Computed values

According to self-consistent phonons (a learned potential corrected by r2SCAN+rVV10, on DFT's structure as the potential relaxed it when warm), monoclinic SiSeS (P2_1/c) (temperature: 20) has a vibrational entropy at 20 K by SCPH in a potential corrected to r2SCAN of 1.5 J/(mol K).